r²SCAN run on CuNb10Ti (P3m1, No. 156) finished: unit cell volume (12 atoms) = 208.8 Å³, volume per atom = 17.40 Å³
r²SCAN run on V3CAs (Cmcm) finished: volume of the unit cell (Z = 4) = 239.7 Å³
LDA run on BiSSb3Te5 (R3m, No. 160) finished: cell volume (hexagonal axes) = 892.9 Å³, number of atoms in the cell = 30, volume per atom = 29.76 Å³
MACE-MPA-0 (machine-learned potential) run on Mn3Si2V3 (Pn-3m, No. 224) finished: volume of the unit cell (16 atoms) = 187.4 Å³
RPBE+D3 run on rocksalt GaP finished: conventional cell volume = 137.4 Å³, number of formula units Z = 4
PBE+U run on InMn2NaS4 (I-42m, No. 121) finished: unit cell volume (16 atoms) = 402.2 Å³
r²SCAN run on AlPO4 (P6222) finished: cell volume = 256.1 Å³, number of formula units Z = 3, volume per atom = 14.23 Å³
r²SCAN run on B6NbSc2 (P6/mmm, No. 191) finished: unit cell volume = 86.55 Å³, number of atoms in the cell = 9, volume per atom = 9.617 Å³
r2SCAN+rVV10 run on AgSe5Ta35Te5 (P4, No. 75) finished: unit-cell volume (46 atoms) = 919.5 Å³
r²SCAN run on CaNiSc3Si5 (Pmmn, No. 59) finished: cell volume V (20 atoms) = 350.6 Å³, volume per atom = 17.53 Å³
r²SCAN run on La2PtS (R-3m, No. 166) finished: cell volume V (hexagonal axes, Z = 3) = 326.4 Å³, volume per atom = 27.20 Å³
MACE-MPA-0+D3(BJ) (machine-learned potential) run on AgBGeO4 (I-4, No. 82) finished: unit cell volume = 171.0 Å³, number of formula units Z = 2, volume per atom = 12.21 Å³
r²SCAN run on Ag2Mn2NpS6 (C2/m, No. 12) finished: volume of the unit cell (22 atoms) = 456.7 Å³
vdW-DF-cx run on orthorhombic La4Ni3O10 (Cmce, No. 64) finished: unit cell volume (Z = 4) = 802.4 Å³, volume per atom = 11.80 Å³
HSE06 run on CuRhRuTa (F-43m, No. 216) finished: cell volume = 226.4 Å³, number of atoms in the cell = 16
r2SCAN+D4 run on FN3O5 (P1, No. 1) finished: unit cell volume = 121.0 Å³, number of atoms in the cell = 9, volume per atom = 13.45 Å³
PBEsol run on Al7As7BiIn (Cm, No. 8) finished: conventional cell volume (32 atoms) = 783.8 Å³, volume per atom = 24.49 Å³
MEAM (force field) run on TiNiAl6 (C2) finished: unit cell volume (48 atoms) = 730.5 Å³
PET-OMAD-S (machine-learned potential) run on MgZn4O5 (Cm) finished: cell volume (20 atoms) = 236.4 Å³
vdW-DF-cx run on rock-salt TiC (Fm-3m) finished: cell volume V = 79.76 Å³, number of formula units Z = 4
HSE06 run on SrCaAg2Au2Si4 (C222) finished: conventional cell volume (20 atoms) = 390.1 Å³
r²SCAN run on La3Si5 (P-62c, No. 190) finished: cell volume (Z = 2) = 377.0 Å³
r²SCAN run on Au5Pt17Sr3 (C2/m, No. 12) finished: conventional cell volume (50 atoms) = 931.0 Å³, volume per atom = 18.62 Å³
HSE06 run on NaPZn (P63/mmc, No. 194) finished: cell volume (Z = 2) = 121.7 Å³, volume per atom = 20.28 Å³
r2SCAN+U run on Cr3O12Tl2 (P21/c, No. 14) finished: unit-cell volume (68 atoms) = 1104 Å³
r²SCAN run on SiTa2 (I4/mcm, No. 140) finished: conventional cell volume (Z = 4) = 192.1 Å³
PBEsol run on CGaNb2 (R-3m, No. 166) finished: cell volume V (hexagonal axes) = 171.2 Å³, number of formula units Z = 3, volume per atom = 14.27 Å³
optB86b-vdW run on C2MgO6Sn (R-3, No. 148) finished: cell volume V (hexagonal axes) = 344.7 Å³, number of formula units Z = 3, volume per atom = 11.49 Å³
LDA run on MoSi8Ti2V (C222, No. 21) finished: unit cell volume (24 atoms) = 313.4 Å³
optB88-vdW run on MAX-phase CGeV2 finished: unit cell volume (Z = 2) = 95.44 Å³
PBE run on InN3Sc2 (P-3m1, No. 164) finished: cell volume V (Z = 1) = 71.64 Å³, volume per atom = 11.94 Å³
PET-OMat-S+D3(BJ) (machine-learned potential) run on Mo2S3Te (Cm, No. 8) finished: cell volume V = 228.8 Å³, number of formula units Z = 2